| Formula | Space group | Method | Volume of the conventional unit cell [Å³] | Number of formula units Z |
|---|---|---|---|---|
| Ir2PdCd3 | Cmmm | HSE06 hybrid DFT | 199.0 | 2 |